As₂MgPd₂Y (space group P6₃/mmc, No. 194) by r2SCAN (remark: metallic, and in good metals electrons carry most of the heat) => bulk over shear modulus 3.24, longitudinal sound speed 4.48 km/s, transverse sound speed 2.09 km/s, mean sound speed 2.36 km/s, Debye temperature 267 K, minimum lattice thermal conductivity 0.70 W/(m K)
Rh₂Se (space group Cmcm, No. 63) by r²SCAN+rVV10 => electrons per atom (filled shells, Rh 4d) 8.1, band centre from the Fermi level (filled shells, Rh 4d) -2.91 eV, electrons per atom (filled shells, Se 4p) 4.1, band centre from the Fermi level (filled shells, Se 4p) -4.49 eV